DFT results

## VB$_{3}$ (space group R-3m)
optB88-vdW results
unit cell volume (hexagonal axes): 203.9 Å³
number of formula units Z: 6

## CsKMoF$_{6}$ (space group F-43m)
PBE results
conventional cell volume (Z = 4): 751.6 Å³
volume per atom: 20.88 Å³

## YAgAl (space group P-62m)
PET-MAD-S 1.6 (machine-learned potential) results
unit cell volume (9 atoms): 192.5 Å³
volume per atom: 21.39 Å³

## As$_{2}$SSe$_{2}$ (space group R-3m)
HSE06+D3 results
cell volume (hexagonal axes, 15 atoms): 328.0 Å³

## Sr$_{4}$YBi$_{2}$AlO$_{12}$ (space group P2$_{1}$/c)
r2SCAN+rVV10 results
volume of the unit cell: 544.0 Å³
number of formula units Z: 2

## CsSnF3 (space group R3m)
r²SCAN results
cell volume V (hexagonal axes): 342.4 Å³
number of atoms in the cell: 15
volume per atom: 22.83 Å³

## ZrTiCo$_{2}$Ni$_{2}$Zn$_{2}$ (space group P-4m2)
PBEsol results
unit cell volume: 101.1 Å³
number of formula units Z: 1

## Cs$_{8}$AsPI$_{2}$ (space group C2/m)
LDA results
unit cell volume: 1241 Å³
number of atoms in the cell: 24

## Ba2Pd3CuGe4 (space group P-4m2)
r²SCAN results
volume of the conventional unit cell: 208.9 Å³
number of formula units Z: 1
volume per atom: 20.89 Å³

## K2(OH)Br (space group P21/m)
r²SCAN results
unit-cell volume: 229.4 Å³
number of formula units Z: 2
volume per atom: 22.94 Å³

## Nb$_{5}$Al$_{3}$ (space group I4/mcm)
r²SCAN results
cell volume (Z = 4): 550.6 Å³

## CaYO2(NO2) (space group Cm)
HSE06 results
cell volume V: 194.5 Å³
number of formula units Z: 2
volume per atom: 13.89 Å³

## Sc$_{4}$Pd$_{2}$AuGa (space group R-3m)
r²SCAN results
unit-cell volume (hexagonal axes, 24 atoms): 444.8 Å³

## Li$_{2}$PdGa (space group F-43m)
PBEsol results
unit cell volume: 220.1 Å³
number of formula units Z: 4

## CaAuAgSiGe (space group C2221)
PBEsol results
cell volume V (Z = 4): 382.9 Å³

## Ta$_{3}$Nb$_{5}$P$_{8}$ (space group P3m1)
PBEsol results
unit-cell volume: 248.7 Å³
number of atoms in the cell: 16

## CaMgV2O7 (space group C2)
PET-OMAD-S (machine-learned potential) results
volume of the conventional unit cell: 289.6 Å³
number of formula units Z: 2

## Fe$_{6}$Co (space group C2/m)
EAM (force field) results
unit cell volume: 162.9 Å³
number of formula units Z: 2

## Sr$_{3}$Nb$_{2}$CS$_{4}$ (space group P2/m)
r²SCAN results
volume of the unit cell: 1823 Å³
number of atoms in the cell: 80

## LaWO5 (space group P-1)
r2SCAN+rVV10 results
unit cell volume (Z = 4): 353.9 Å³

## RhAl$_{5}$ (space group P4/mmm)
PBEsol results
cell volume: 92.00 Å³
number of atoms in the cell: 6
volume per atom: 15.33 Å³

## Ge$_{5}$C$_{3}$ (space group I-42m)
PBEsol results
unit cell volume: 226.6 Å³
number of formula units Z: 2

## Sr$_{2}$MgV$_{2}$O$_{8}$ (space group R-3m)
r²SCAN results
cell volume V (hexagonal axes, 39 atoms): 524.2 Å³

## Y$_{2}$SbSe (space group C2/m)
PBEsol results
cell volume (8 atoms): 206.4 Å³
volume per atom: 25.81 Å³

## W$_{2}$Co$_{3}$Ag$_{3}$ (space group Amm2)
SevenNet-l3i5 (machine-learned potential) results
conventional cell volume: 240.3 Å³
number of atoms in the cell: 16

## ZnO (space group F-43m)
PBEsol+U results
unit cell volume: 95.58 Å³
number of atoms in the cell: 8

## NaNi$_{3}$O$_{6}$ (space group C2/m)
r2SCAN+rVV10 results
unit cell volume (Z = 2): 224.6 Å³
volume per atom: 11.23 Å³

## Mg2GaSi (space group Amm2)
r2SCAN+SOC results
cell volume V: 153.4 Å³
number of atoms in the cell: 8

## Na$_{2}$AlH$_{5}$ (space group P4/mmm)
LDA results
unit cell volume (8 atoms): 91.73 Å³

## LiAg3 (space group Pm-3m)
r²SCAN results
unit cell volume (Z = 1): 66.12 Å³

## MgY$_{2}$Ag (space group Fm-3m)
OFR2 results
volume of the conventional unit cell: 397.9 Å³
number of formula units Z: 4

## Ba2PbHfO6 (space group Fm-3m)
PBEsol results
unit-cell volume: 595.6 Å³
number of formula units Z: 4